First-principles data

Formula  Space group  Theory  Result
ScAgF₄  R3̄m  PBE  volume of the unit cell (hexagonal axes, Z = 3) 246.5 Å³
CoRuSi2Ge2  R-3m  PBEsol  volume of the unit cell (hexagonal axes, 18 atoms) 261.3 Å³
GaBN2  Pmc21  r2SCAN  volume of the unit cell (8 atoms) 67.27 Å³
KCrBr₂F₂  C2/c  r²SCAN+U  volume of the unit cell 588.7 Å³; number of atoms in the cell 24
BaCaZnS₃  Pnma  HSE06  volume of the unit cell 602.2 Å³; number of atoms in the cell 24
ε-Cu3Sn  Cmcm  r²SCAN+D4  volume of the unit cell 1106 Å³; number of formula units Z 20; volume per atom 13.83 Å³
Mn₂FeCo₃Si₆  C2/m  r2SCAN  volume of the unit cell (24 atoms) 247.1 Å³; volume per atom 10.30 Å³
manganese monoboride (MnB)  I4₁/amd  r2SCAN  volume of the unit cell 134.2 Å³; number of atoms in the cell 16; volume per atom 8.390 Å³
MgZnSi₂N₄  Pc  PBEsol  volume of the unit cell 167.4 Å³; number of formula units Z 2
SrLaO₄  Cm  HSEsol  volume of the unit cell (12 atoms) 191.5 Å³
BaSnP  P4/nmm  r²SCAN+rVV10  volume of the unit cell (6 atoms) 192.8 Å³; volume per atom 32.13 Å³
Y₃Ru₂Zn₄  C2/m  HSE06  volume of the unit cell (Z = 2) 353.6 Å³; volume per atom 19.64 Å³
delta′-NbN  P63/mmc  AM05  volume of the unit cell 41.49 Å³; number of atoms in the cell 4; volume per atom 10.37 Å³
LaMn₂Si₂  I4/mmm  PBE  volume of the unit cell 171.4 Å³; number of atoms in the cell 10
TaMoRu5Co  I4mm  r2SCAN  volume of the unit cell (Z = 4) 444.2 Å³; volume per atom 13.88 Å³
Tl₂MgSe₄  I4̄  r²SCAN+rVV10  volume of the unit cell 404.3 Å³; number of atoms in the cell 14
tantalum monoxide (TaO)  Pm3̄m  PBEsol  volume of the unit cell 73.62 Å³; number of atoms in the cell 6
MoSi₇C₈  R3m  PBE  volume of the unit cell (hexagonal axes) 518.6 Å³; number of atoms in the cell 48
Sr₃Bi₅  Fdd2  r²SCAN+rVV10  volume of the unit cell (64 atoms) 2274 Å³
Mg₃NCl₂I  Pm  r²SCAN+rVV10  volume of the unit cell 162.2 Å³; number of formula units Z 1
titanium(III) oxychloride (TiOCl)  Pmmn  r²SCAN+D3(BJ)  volume of the unit cell 96.38 Å³; number of formula units Z 2
Sc₂InGaO₆  R3  PBEsol  volume of the unit cell (hexagonal axes) 341.5 Å³; number of formula units Z 3
strontium orthostannate (Sr₂SnO₄)  Fddd  PBEsol  volume of the unit cell 973.4 Å³; number of formula units Z 8
RuCoBr₆  P3̄1m  PBE+D3(BJ)  volume of the unit cell 206.6 Å³; number of atoms in the cell 8